A substitutionally disordered alloy of AgInxGa1−xSe2 (x = 0.875) [No. 122] was studied in r²SCAN+rVV10, where its alloy formation energy relative to the end members equals 1.5 meV per atom, its regular-solution coefficient of the mixing energy equals 0.054 eV per shared site, its density ρ equals 5.73 g/cc and its excess volume relative to Vegard's law equals -0.1 %. Within PET-OMat-S (machine-learned potential), Y3Tl [No. 221] is found to have a ΔHf of -0.20 eV/atom. CS14 [No. 166] was studied in BEEF-vdW, where its lowest zone-center optical phonon frequency (negative if imaginary) equals 21.39 1/cm. SbAs [P213] (carriers: electrons) was studied in PBEsol, with HSE06's band energies (remark: not converged), where its electron mobility along the highest-mobility axis (full matrix elements) equals 170 cm² V⁻¹ s⁻¹, its weighted electron mobility μ(m*_DOS/me)^(3/2) equals 440 cm² V⁻¹ s⁻¹ and its electron momentum relaxation time equals 24 fs.